Simulation summary

SrTe6Y5 (C2/m) | r2SCAN+rVV10 | elastic constant C46 27.1 GPa
La2MgPt2Zn3 (Cm) | DFT-r2SCAN | volume-specific absorption cross-section σ_abs/V of a small sphere in H₂O (400–700 nm) 16 μm²/μm³ | volume-specific absorption cross-section σ_abs/V of a small sphere in H₂O (700–1350 nm) 6.2 μm²/μm³
Ag2Br8IK (P-1) | r2SCAN+rVV10 | distance to the convex hull 70 meV/atom | crystal binding energy relative to isolated atoms 2.16 eV/atom | mass density 4.44 g/cc | DFT+SOC formation energy -0.444 eV/atom
MgRh5Zn6 (Immm) | DFT-r2SCAN | ρλ along the worst axis 18.0 ×10⁻¹⁶ Ω m²
Li5PtO4 (P-1) | r2SCAN shifted to the HSE06 gap | RI at 589 nm (close to the ab-plane normal) 2.10 | principal refractive index at 589 nm (35° from a) 1.55 | refractive index at 589 nm in a direction 43° from the b axis 1.89
a-Hf0.59Al0.41O1.79 | r2SCAN+rVV10 (remark: a learned potential made the glass) | ρ 7.55 g/cc
BiNO2F6 (Cmmm), at 6 GPa | HSE06+D3 | minimum optical phonon frequency ω_min at the Γ point (imaginary modes negative) -59.58 1/cm
CoCuLi2O8P2 (P21/m) | r2SCAN+U | magnitude of e²qQ/h at the Co site 105 MHz | highest Co NQR frequency 21.9 MHz
CuO7P2Zn (P21/c) | r2SCAN+U | distance to the convex hull 0.0 meV/atom | mass density 4.22 g/cc
(C3H5ON2)(NO3) (Cc) | r2SCAN+rVV10 | distance to the convex hull 532 meV/atom | crystal binding energy relative to isolated atoms 4.30 eV/atom | mass density 1.82 g/cc
Pt(110) (Fm-3m)/NbTe4(110) (P4/mcc) interface | r2SCAN+rVV10 | interfacial work of separation 1.98 J m⁻² | shortest interatomic distance across the interface 2.50 angstrom | Φ(Pt) − Φ(NbTe4) 1.51 eV
I7Sc6Te7V (R32) | r2SCAN+D4 | largest local moment 2.00 μ_B | magnetic polarization J 0.00 T | magnetic energy difference ΔE = E_other − E_FM (lowest-energy other order) -2 meV per magnetic atom
Al2GeO5 (Cmcm), positive charge carriers (holes) | r2SCAN+SOC | thermopower at 600 K for a doping level of 1e+18 cm⁻³ 824 uV/K | thermopower at 600 K for a doping level of 1e+19 cm⁻³ 626 uV/K | thermopower at 600 K for a doping level of 1e+20 cm⁻³ 429 uV/K | thermopower at 600 K for a doping level of 1e+21 cm⁻³ 241 uV/K
Na2SnF6 (sodium hexafluorostannate) (P-31m) | SG4 | total (electronic + ionic) dielectric constant 5.2
Cd3HgZn2Te6 (P3m1) | DFT-r2SCAN | minimum optical phonon frequency ω_min at the Γ point (imaginary modes negative) 17.09 1/cm
Zn4Se3Te (P3m1) | TASK | hole conductivity effective mass (directional harmonic mean) 0.355 mₑ
In2P6Sr5 (Pbam) | r2SCAN and r2SCAN+rVV10 | high-frequency dielectric constant ε_∞ 8.62 | lattice contribution to the static dielectric constant 7.41 | real part of the refractive index 2.94 | birefringence 0.149 | normal-incidence reflectance below the band gap 0.242 | electronic part of the polarisability (α_el) 58.4 Å³ per formula unit
Cs3TiF7 (P4/mbm), holes | HSE06+SOC | thermopower at 900 K for a doping level of 1e+18 cm⁻³ 854 uV/K | thermopower at 900 K for a doping level of 1e+19 cm⁻³ 656 uV/K | thermopower at 900 K for a doping level of 1e+20 cm⁻³ 457 uV/K | thermopower at 900 K for a doping level of 1e+21 cm⁻³ 256 uV/K
AgPt3Sc4 (R-3m) | DFT-r2SCAN | Im ε_inter at ħω = 3 eV 4.3 | Im ε_inter at ħω = 5 eV 13
RhV (P4/mmm), keeping the VPt lattice | DFT (LDA) | magnetization M 0.00 μB/atom
LaCdSi (P63/mmc) | DFT-HSE06 | theoretical E_gap 0.00 eV
V2TiSi2C5 (P3m1), on the lattice of W2TiSi2C5 | DFT-PBEsol | magnetization M 0.03 μB/atom
Mn2NdSi2 (I4/mmm), (101) facet, top layer half a layer of Nd, then Mn | DFT-r2SCAN | Nd surface-atom displacement along the outward normal, referenced to the slab center -0.24 angstrom
CsI5In4 (C2/m) | r2SCAN+rVV10 | shortest In–I bond length 3.37 angstrom | shortest Cs–I bond length 3.73 angstrom
CaSb2 (calcium diantimonide) (Cmcm) | r2SCAN+rVV10 | CIE 1976 lightness 78 | a* 6 | b* value 7 | chroma (C*_ab) 9
LiAsF6·H2O (Imma) | DFT-r2SCAN | energy spacing of the two uppermost valence bands 0.03 eV
Fe4Si2Y (Pnnm) | DFT-r2SCAN (remark: the magnetic order is undecided) | largest local moment 2.58 μ_B | magnetic polarization J 1.07 T | absolute value of the spin polarization at E_F 25 %
La2Zr2O7 (lanthanum zirconate) (C2/m), fluorine-on-oxygen substitution, 2c site at fractional coordinates (0, 0, 0.5), growth optimized for forming this defect | r2SCAN with HSE06 band edges (remark: further charges may be stable) | E_f(q = +1, E_F = E_VBM) -3.74 eV | E_f(q = 0, E_F = E_VBM) 1.17 eV | E_f(q = -1, E_F = E_VBM) 6.32 eV
AsPd5Ta (P4/mmm) | DFT-r2SCAN | mean Bader charge on tantalum atoms 1.62 e | mean Bader charge on palladium atoms -0.32 e | mean Bader charge on arsenic atoms -0.01 e
scheelite-type BiLiMo2O8 (I-4) | r2SCAN shifted to the HSE06 gap+SOC | n_o(589 nm) 2.46 | n (E ∥ c, λ = 589 nm) 2.34
C22H42 (P-1) | r2SCAN+rVV10 | hole band mass in a direction inclined at 4° to [100] 2.4 mₑ | hole effective mass m_h* at 5° from the b* axis 13 mₑ
rock-salt cesium fluoride, +0.75% (001) biaxial strain | DFT-PBEsol | effective mass of electrons 0.40 mₑ